First-principles data

Within GGA-PBEsol, BiCaLi (#129) is found to have a B$_0$ of 35 GPa.